Simulation summary

DFT (r2SCAN) run on GaWNb₁₄ in P4/mmm, #123 finished: imaginary dielectric function ε_2 (interband only) at 0.5 eV = 107, imaginary dielectric function ε_2 (interband only) at 0.75 eV = 75, imaginary dielectric function ε_2 (interband only) at 1 eV = 53, imaginary dielectric function ε_2 (interband only) at 1.25 eV = 39, imaginary dielectric function ε_2 (interband only) at 1.5 eV = 33, imaginary dielectric function ε_2 (interband only) at 2 eV = 22
r²SCAN+rVV10 run on Sn₃As in Pmm2, #25 finished: imaginary dielectric function ε_2 (interband only) at 0.5 eV = 39, imaginary dielectric function ε_2 (interband only) at 0.75 eV = 60, imaginary dielectric function ε_2 (interband only) at 1 eV = 81, imaginary dielectric function ε_2 (interband only) at 1.25 eV = 67, imaginary dielectric function ε_2 (interband only) at 1.5 eV = 47, imaginary dielectric function ε_2 (interband only) at 2 eV = 26
DFT (r2SCAN) run on Ga₄CuPtSc₂ in Amm2, #38 finished: imaginary dielectric function ε_2 (interband only) at 0.5 eV = 37, imaginary dielectric function ε_2 (interband only) at 0.75 eV = 28, imaginary dielectric function ε_2 (interband only) at 1 eV = 31, imaginary dielectric function ε_2 (interband only) at 1.25 eV = 32, imaginary dielectric function ε_2 (interband only) at 1.5 eV = 28, imaginary dielectric function ε_2 (interband only) at 2 eV = 24
r²SCAN+rVV10 run on GeAsTe₃ in P2₁/m, #11 finished: imaginary dielectric function ε_2 (interband only) at 3 eV = 23, imaginary dielectric function ε_2 (interband only) at 5 eV = 7.2
DFT (r2SCAN) run on InPdPt₂ in P2₁/m, #11 finished: imaginary dielectric function ε_2 (interband only) at 3 eV = 11, imaginary dielectric function ε_2 (interband only) at 5 eV = 6.1
r²SCAN+rVV10 run on AgTeCl in C2/m, #12 finished: imaginary dielectric function ε_2 (interband only) at 0.5 eV = 23, imaginary dielectric function ε_2 (interband only) at 0.75 eV = 7.1, imaginary dielectric function ε_2 (interband only) at 1 eV = 2.2, imaginary dielectric function ε_2 (interband only) at 1.25 eV = 1.4, imaginary dielectric function ε_2 (interband only) at 1.5 eV = 1.9, imaginary dielectric function ε_2 (interband only) at 2 eV = 3.5
DFT (r2SCAN) run on AuAgPtY in F4̄3m, #216 finished: imaginary dielectric function ε_2 (interband only) at 3 eV = 9.0, imaginary dielectric function ε_2 (interband only) at 5 eV = 6.5
DFT (r2SCAN) run on Ga₂Pt₂ScLa in P3̄m1, #164 finished: imaginary dielectric function ε_2 (interband only) at 3 eV = 13, imaginary dielectric function ε_2 (interband only) at 5 eV = 8.5
DFT (r2SCAN) run on Al₁₀Ir₂La in Cmcm, #63 finished: imaginary dielectric function ε_2 (interband only) at 3 eV = 19, imaginary dielectric function ε_2 (interband only) at 5 eV = 10
DFT (r2SCAN) run on SnPdLu in P6̄2m, #189 finished: imaginary dielectric function ε_2 (interband only) at 3 eV = 16, imaginary dielectric function ε_2 (interband only) at 5 eV = 7.5
DFT (r2SCAN) run on CaCuGe in P63/mmc finished: imaginary dielectric function ε_2 (interband only) at 3 eV = 4.5, imaginary dielectric function ε_2 (interband only) at 5 eV = 5.9
DFT (r2SCAN) run on RuMnTaSi in F4̄3m, #216 finished: imaginary dielectric function ε_2 (interband only) at 0.5 eV = 0.02, imaginary dielectric function ε_2 (interband only) at 0.75 eV = 0.16, imaginary dielectric function ε_2 (interband only) at 1 eV = 0.47, imaginary dielectric function ε_2 (interband only) at 1.25 eV = 2.5, imaginary dielectric function ε_2 (interband only) at 1.5 eV = 7.6, imaginary dielectric function ε_2 (interband only) at 2 eV = 17
DFT (r2SCAN) run on Cu₂Si₂AsP₃ in C2, #5 finished: imaginary dielectric function ε_2 (interband only) at 3 eV = 6.2, imaginary dielectric function ε_2 (interband only) at 5 eV = 9.7
DFT (r2SCAN) run on YbGa4 in C2/m finished: imaginary dielectric function ε_2 (interband only) at 0.5 eV = 88, imaginary dielectric function ε_2 (interband only) at 0.75 eV = 66, imaginary dielectric function ε_2 (interband only) at 1 eV = 53, imaginary dielectric function ε_2 (interband only) at 1.25 eV = 41, imaginary dielectric function ε_2 (interband only) at 1.5 eV = 29, imaginary dielectric function ε_2 (interband only) at 2 eV = 28
DFT (r2SCAN) run on Sn₂Ti₃ScN₂ in P3m1, #156 finished: imaginary dielectric function ε_2 (interband only) at 3 eV = 12, imaginary dielectric function ε_2 (interband only) at 5 eV = 9.9
DFT (r2SCAN) run on CaPtZn2 in Cmcm finished: imaginary dielectric function ε_2 (interband only) at 3 eV = 8.9, imaginary dielectric function ε_2 (interband only) at 5 eV = 3.6
DFT (r2SCAN) run on Zr4PtGa3 in Pmm2 finished: imaginary dielectric function ε_2 (interband only) at 3 eV = 12, imaginary dielectric function ε_2 (interband only) at 5 eV = 9.1
r²SCAN+rVV10 run on La₄PNSe₂ in P2/m, #10 finished: imaginary dielectric function ε_2 (interband only) at 3 eV = 4.2, imaginary dielectric function ε_2 (interband only) at 5 eV = 7.2
DFT (r2SCAN) run on Ga₂Cu₄Li₃ in P3̄m1, #164 finished: imaginary dielectric function ε_2 (interband only) at 0.5 eV = 100, imaginary dielectric function ε_2 (interband only) at 0.75 eV = 39, imaginary dielectric function ε_2 (interband only) at 1 eV = 21, imaginary dielectric function ε_2 (interband only) at 1.25 eV = 14, imaginary dielectric function ε_2 (interband only) at 1.5 eV = 9.4, imaginary dielectric function ε_2 (interband only) at 2 eV = 3.2
DFT (r2SCAN) run on Cu₃Ba₄O₆Se in Im3̄m, #229 finished: imaginary dielectric function ε_2 (interband only) at 0.5 eV = 5.9, imaginary dielectric function ε_2 (interband only) at 0.75 eV = 4.7, imaginary dielectric function ε_2 (interband only) at 1 eV = 5.2, imaginary dielectric function ε_2 (interband only) at 1.25 eV = 4.8, imaginary dielectric function ε_2 (interband only) at 1.5 eV = 2.5, imaginary dielectric function ε_2 (interband only) at 2 eV = 2.0
DFT (r2SCAN) run on Mg3Ag2Al in Fd-3m finished: imaginary dielectric function ε_2 (interband only) at 0.5 eV = 93, imaginary dielectric function ε_2 (interband only) at 0.75 eV = 94, imaginary dielectric function ε_2 (interband only) at 1 eV = 79, imaginary dielectric function ε_2 (interband only) at 1.25 eV = 64, imaginary dielectric function ε_2 (interband only) at 1.5 eV = 53, imaginary dielectric function ε_2 (interband only) at 2 eV = 23
DFT (r2SCAN) run on ZnPt₂Sc₂ in Immm, #71 finished: imaginary dielectric function ε_2 (interband only) at 0.5 eV = 29, imaginary dielectric function ε_2 (interband only) at 0.75 eV = 40, imaginary dielectric function ε_2 (interband only) at 1 eV = 31, imaginary dielectric function ε_2 (interband only) at 1.25 eV = 20, imaginary dielectric function ε_2 (interband only) at 1.5 eV = 20, imaginary dielectric function ε_2 (interband only) at 2 eV = 13
DFT (r2SCAN) run on SrAg3As2 in C2/m finished: imaginary dielectric function ε_2 (interband only) at 0.5 eV = 14, imaginary dielectric function ε_2 (interband only) at 0.75 eV = 8.6, imaginary dielectric function ε_2 (interband only) at 1 eV = 8.1, imaginary dielectric function ε_2 (interband only) at 1.25 eV = 8.5, imaginary dielectric function ε_2 (interband only) at 1.5 eV = 10, imaginary dielectric function ε_2 (interband only) at 2 eV = 12
DFT (r2SCAN) run on Au₃CuCa₄ in Pmm2, #25 finished: imaginary dielectric function ε_2 (interband only) at 0.5 eV = 35, imaginary dielectric function ε_2 (interband only) at 0.75 eV = 37, imaginary dielectric function ε_2 (interband only) at 1 eV = 28, imaginary dielectric function ε_2 (interband only) at 1.25 eV = 17, imaginary dielectric function ε_2 (interband only) at 1.5 eV = 13, imaginary dielectric function ε_2 (interband only) at 2 eV = 8.9
DFT (r2SCAN) run on Ca2Zn3Ga in Cm finished: imaginary dielectric function ε_2 (interband only) at 0.5 eV = 49, imaginary dielectric function ε_2 (interband only) at 0.75 eV = 46, imaginary dielectric function ε_2 (interband only) at 1 eV = 45, imaginary dielectric function ε_2 (interband only) at 1.25 eV = 27, imaginary dielectric function ε_2 (interband only) at 1.5 eV = 26, imaginary dielectric function ε_2 (interband only) at 2 eV = 25
DFT (r2SCAN) run on InAg₂Sr₂ in P4/mbm, #127 finished: imaginary dielectric function ε_2 (interband only) at 0.5 eV = 63, imaginary dielectric function ε_2 (interband only) at 0.75 eV = 30, imaginary dielectric function ε_2 (interband only) at 1 eV = 22, imaginary dielectric function ε_2 (interband only) at 1.25 eV = 19, imaginary dielectric function ε_2 (interband only) at 1.5 eV = 13, imaginary dielectric function ε_2 (interband only) at 2 eV = 12
DFT (r2SCAN) run on WFeIr2 in Pmmm finished: imaginary dielectric function ε_2 (interband only) at 0.5 eV = 49, imaginary dielectric function ε_2 (interband only) at 0.75 eV = 32, imaginary dielectric function ε_2 (interband only) at 1 eV = 26, imaginary dielectric function ε_2 (interband only) at 1.25 eV = 24, imaginary dielectric function ε_2 (interband only) at 1.5 eV = 26, imaginary dielectric function ε_2 (interband only) at 2 eV = 34
DFT (r2SCAN) run on ordered SnAs₀.₂P₀.₈ in Immm, #71 finished: imaginary dielectric function ε_2 (interband only) at 3 eV = 20, imaginary dielectric function ε_2 (interband only) at 5 eV = 3.8
DFT (r2SCAN) run on Pd₅Mg₄Na in P4/mmm, #123 finished: imaginary dielectric function ε_2 (interband only) at 3 eV = 6.4, imaginary dielectric function ε_2 (interband only) at 5 eV = 3.7
DFT (r2SCAN) run on Pt₂Nb₃Ti₄ in P3̄m1, #164 finished: imaginary dielectric function ε_2 (interband only) at 0.5 eV = 64, imaginary dielectric function ε_2 (interband only) at 0.75 eV = 62, imaginary dielectric function ε_2 (interband only) at 1 eV = 59, imaginary dielectric function ε_2 (interband only) at 1.25 eV = 60, imaginary dielectric function ε_2 (interband only) at 1.5 eV = 61, imaginary dielectric function ε_2 (interband only) at 2 eV = 37
DFT (r2SCAN) run on Y6RhAg5 in Cmmm finished: imaginary dielectric function ε_2 (interband only) at 0.5 eV = 70, imaginary dielectric function ε_2 (interband only) at 0.75 eV = 37, imaginary dielectric function ε_2 (interband only) at 1 eV = 19, imaginary dielectric function ε_2 (interband only) at 1.25 eV = 12, imaginary dielectric function ε_2 (interband only) at 1.5 eV = 7.4, imaginary dielectric function ε_2 (interband only) at 2 eV = 6.9
r²SCAN+rVV10 run on AuSb₂ in Cmcm, #63 finished: imaginary dielectric function ε_2 (interband only) at 0.5 eV = 156, imaginary dielectric function ε_2 (interband only) at 0.75 eV = 113, imaginary dielectric function ε_2 (interband only) at 1 eV = 82, imaginary dielectric function ε_2 (interband only) at 1.25 eV = 57, imaginary dielectric function ε_2 (interband only) at 1.5 eV = 37, imaginary dielectric function ε_2 (interband only) at 2 eV = 18